Computed values

| crystal | space group | case | functional | remark | result |
|---|---|---|---|---|---|
| orthorhombic HfBa₃F₁₀ | Cmcm | sulfur substituting for fluorine (SF), Wyckoff site 8g, x = 0.16, y = 0.6, z = 0.25 | r2SCAN with HSE06 band edges | further charges may be stable | emission width at 300 K (electron capture at charge 0) 0.68 eV |
| orthorhombic RhV | Pmma | - | HSE | - | lowest optical phonon at the zone centre (negative if imaginary) -64.30 cm⁻¹ |
| tetragonal B₂NAs | P4̄m2 | -0.8% uniaxial deformation along [001] | r²SCAN | - | volume 9.5 Å³/atom |
| monoclinic In₂Y₄O | P2₁/m | - | r²SCAN | - | bulk modulus 58 GPa |
| tetragonal PbMgCs₂Se₄ | I4̄2m | - | PBEsol+D3 | without LO-TO splitting | highest zone-center phonon frequency 275 cm-1 |
| Cs3Pb2MgBr9 | P-3m1 | - | r2SCAN+rVV10 | - | mean electron effective mass 0.37 m_e |
| triclinic vanadium tribromide (VBr₃) | P1̄ | - | r2SCAN+U+rVV10 | - | nearest neighbours (V–Br) 2.49 Å |
| Ti3Co8ZnSi4 | Pm-3m | double counting: fixed, bands: pbesol, kelvin: 600 | PBEsol+DMFT at 600 K with a fixed double counting | - | magnetic ions' share of the states at the poorer edge of the gap by DMFT, taken as 0 if there is no gap or a wide band sets it 0.00 % |